DFT results

| Formula | Symmetry | Functional | Remark | Result |
|---|---|---|---|---|
| IrTcCl₆ | P-31m | r²SCAN+rVV10 | - | largest atomic magnetic moment 1.35 μ_B; magnetisation μ_0M 0.00 T; E(lowest non-FM order) − E(FM) -37 meV per magnetic atom |
| Li5Fe3O8 | C2/m | r²SCAN+U | - | largest atomic magnetic moment 3.94 μ_B; magnetisation μ_0M 0.00 T; E(lowest non-FM order) − E(FM) -12 meV per magnetic atom |
| LuMgCo2B8 | Amm2 | r2SCAN | the magnetic order is undecided | largest atomic magnetic moment 0.36 μ_B; magnetisation μ_0M 0.09 T; magnitude of the spin polarisation of the Fermi-level density of states 16 %; E(lowest non-FM order) − E(FM) 0.0 meV per magnetic atom |
| Ca7Fe2O10 | P-3m1 | r²SCAN+U | - | largest atomic magnetic moment 3.70 μ_B; magnetisation μ_0M 0.00 T; E(lowest non-FM order) − E(FM) -124 meV per magnetic atom |
| Fe₈Co₁₅B₆ | Fm-3m | r2SCAN | - | largest atomic magnetic moment 2.47 μ_B; magnetisation μ_0M 1.78 T; magnitude of the spin polarisation of the Fermi-level density of states 63 %; E(lowest non-FM order) − E(FM) 32 meV per magnetic atom |
| K₄CrP₂Br₂ | P2/m | r²SCAN+rVV10 | - | largest atomic magnetic moment 1.92 μ_B; magnetisation μ_0M 0.00 T; E(lowest non-FM order) − E(FM) -14 meV per magnetic atom |
| BaMnAs₂ | P2₁/m | r2SCAN | - | largest atomic magnetic moment 3.97 μ_B; magnetisation μ_0M 0.00 T; magnitude of the spin polarisation of the Fermi-level density of states 0.0 %; E(lowest non-FM order) − E(FM) -434 meV per magnetic atom |
| Co2FeS4 | Fd-3m | PBE | - | largest atomic magnetic moment 2.03 μ_B; magnetisation μ_0M 0.00 T; magnitude of the spin polarisation of the Fermi-level density of states 0.0 %; E(lowest non-FM order) − E(FM) -80 meV per magnetic atom |